First-principles data

Task: estimate the PBEsol result for ordered PdGe₀.₅Si₀.₅ (Pmn2₁, #31).
Answer: unit cell volume 121.4 Å³ and number of atoms in the cell 8

Task: estimate the r2SCAN result for Bi₃SbS₆ (C2/m, #12).
Answer: unit cell volume (40 atoms) 1152 Å³

Task: estimate the LDA result for Hf₂ZrC₃ (hafnium zirconium carbide) (P3̄m1, #164).
Answer: unit cell volume 73.00 Å³ and number of formula units Z 1

Task: estimate the PBE result for HfWS₅ (hafnium tungsten sulfide) (I4mm, #107).
Answer: unit cell volume 489.7 Å³ and number of atoms in the cell 14

Q: What does LDA give for Ti₂CO (R3̄m, #166)?
A: The unit cell volume (hexagonal axes) is 114.0 Å³ and the number of atoms in the cell is 12.

Task: estimate the r2SCANh result for Ba24AgN8F23 (Cm).
Answer: unit cell volume 2572 Å³ and number of atoms in the cell 112

Task: estimate the r2SCAN result for B₄CN₃ (P4̄3m, #215).
Answer: unit cell volume (8 atoms) 48.88 Å³

Q: What does r2SCAN+rVV10 give for RbPd₂Cl₈ (rubidium palladium chloride) (C2/m, #12)?
A: The unit cell volume (22 atoms) is 524.0 Å³.

Task: estimate the MACE-MPA-0 (machine-learned potential) result for M-type TaYO₄.
Answer: unit cell volume (24 atoms) 304.0 Å³

Task: estimate the HSE06 result for SrCuZnF₇ (strontium copper zinc fluoride) (P2₁/c, #14).
Answer: unit cell volume (40 atoms) 518.0 Å³

Task: estimate the PBE result for wurtzite BN.
Answer: unit cell volume (4 atoms) 23.85 Å³

Task: estimate the MACE-MPA-0 (machine-learned potential) result for rock-salt NaH.
Answer: unit cell volume (8 atoms) 114.9 Å³ and volume per atom 14.36 Å³

Q: What does r2SCAN+rVV10 give for CuYBaTe₂Se (Cmcm, #63)?
A: The unit cell volume (Z = 4) is 688.3 Å³ and the volume per atom is 28.68 Å³.

Task: estimate the r2SCAN result for Pb₂Sc₂O₅ (lead scandium oxide) (C2/m, #12).
Answer: unit cell volume (18 atoms) 281.7 Å³

Task: estimate the PBEsol result for ZnMg₃Hg₂SSe₅ (Cm, #8).
Answer: unit cell volume (Z = 2) 619.2 Å³

Task: estimate the r2SCAN result for TiAlLaCaO₆ (Pc, #7).
Answer: unit cell volume 221.6 Å³, number of formula units Z 2 and volume per atom 11.08 Å³

Task: estimate the r2SCAN result for HfAuGa (F-43m).
Answer: unit cell volume (12 atoms) 240.1 Å³ and volume per atom 20.01 Å³

Task: estimate the GFN1-xTB (tight binding) result for Ag₂ClI (R3̄m, #166).
Answer: unit cell volume (hexagonal axes) 302.6 Å³ and number of formula units Z 3

Q: What does PBE give for ordered AlP₀.₈₇₅As₀.₁₂₅ (Cm, #8)?
A: The unit cell volume is 677.5 Å³ and the number of atoms in the cell is 32.

Task: estimate the optB88-vdW result for Sn₃GeSi₂ (Imm2, #44).
Answer: unit cell volume 344.5 Å³ and number of atoms in the cell 12

Task: estimate the PBEsol result for intermetallic PuSn₃ (Pm3̄m, #221) (remark: not the ground state).
Answer: unit cell volume 96.88 Å³ and number of formula units Z 1

Task: estimate the TM result for WC-type ZrTe.
Answer: unit cell volume (Z = 1) 46.95 Å³

Q: What does HSE06 give for NbAg₃S₂Te₂ (C2, #5)?
A: The unit cell volume is 446.6 Å³ and the number of formula units Z is 2.

Q: What does HSE06 give for intermetallic SrMgAg₅ (I4̄m2, #119)?
A: The unit cell volume is 298.6 Å³ and the number of atoms in the cell is 14.

Task: estimate the r2SCAN result for K3TmSc2S6 (C2/m).
Answer: unit cell volume (Z = 2) 568.6 Å³ and volume per atom 23.69 Å³

Task: estimate the r2SCAN+rVV10 result for SbAsSe₃ (Pnma, #62).
Answer: unit cell volume 516.4 Å³ and number of formula units Z 4

Q: What does PBEsol give for intermetallic Pd₂Au₆Al (C2/m, #12)?
A: The unit cell volume is 289.9 Å³ and the number of atoms in the cell is 18.

Task: estimate the MACE-MPA-0 (machine-learned potential) result for intermetallic LaPdCu₄ (Cmmm, #65).
Answer: unit cell volume 197.6 Å³ and number of formula units Z 2

Task: estimate the r2SCAN result for ordered CdS₀.₆Te₀.₄ (I4̄m2, #119).
Answer: unit cell volume (20 atoms) 580.0 Å³ and volume per atom 29.00 Å³

Q: What does PBEsol give for Hg₂Cu₄SiGeS₄Se₄ (P1, #1)?
A: The unit cell volume is 333.8 Å³, the number of formula units Z is 1 and the volume per atom is 20.86 Å³.

Task: estimate the PBEsol result for In₅As₃Sb₂ (I4̄m2, #119).
Answer: unit cell volume 614.5 Å³ and number of formula units Z 2

Task: estimate the r2SCAN result for Pt6GeSi2 (P-6).
Answer: unit cell volume (9 atoms) 133.8 Å³